Computed values

PBEsol, with independent particles gives Cr₂PrSi₂C (space group P4/mmm) (gap: HSE06, wavelength: 365, period: 100, width: 30, height: 150) a film's refractive index n at 365 nm of 2.83 and a film's extinction coefficient k at 365 nm of 2.45.